DFT results

| Compound | Symmetry | Functional | Result | experiment |
|---|---|---|---|---|
| C10H14N3NaO5S | P-1 | r2SCAN+rVV10 | modulus of elasticity in shear 10.2 GPa; Young modulus 26.5 GPa; Poisson's ratio 0.30; volumetric mass density 1.64 g/cm3; inverse volume compressibility 18.8 GPa; elastic anisotropy (universal index) 3.9 | - |
| Y₄MgIr | F-43m | r2SCAN meta-GGA | modulus of elasticity in shear 23 GPa; Young modulus 61 GPa | - |
| rock-salt cerium monophosphide | - | r2SCAN+rVV10 | modulus of elasticity in shear 53 GPa; Young modulus 125 GPa | - |
| Li2MnScCrO5 | Cc | r2SCAN meta-GGA | modulus of elasticity in shear 63 GPa; Young modulus 162 GPa | - |
| SrIr₂CuGa₄ | R-3m | r2SCAN meta-GGA | modulus of elasticity in shear 32.9 GPa; Young modulus 87.7 GPa; Poisson's ratio 0.34; volumetric mass density 9.42 g/cm3; inverse volume compressibility 81.7 GPa; elastic anisotropy (universal index) 4.7 | - |
| kieserite-type NiSeO₄·H₂O | - | r2SCAN+U | modulus of elasticity in shear 29.7 GPa; Young modulus 76.5 GPa; Poisson's ratio 0.29; volumetric mass density 3.91 g/cm3; inverse volume compressibility 56.5 GPa; elastic anisotropy (universal index) 0.87 | density 3.932 g/cm³ (298 K, X-ray density, X-ray powder diffraction) |
| CsFe₃Mo₂O₁₁ | P321 | r2SCAN+U | modulus of elasticity in shear 18 GPa; Young modulus 45 GPa | - |
| BaPtIn3 | I4mm | r2SCAN meta-GGA | modulus of elasticity in shear 23.3 GPa; Young modulus 61.9 GPa; Poisson's ratio 0.33; volumetric mass density 8.32 g/cm3; inverse volume compressibility 58.2 GPa; elastic anisotropy (universal index) 0.49 | - |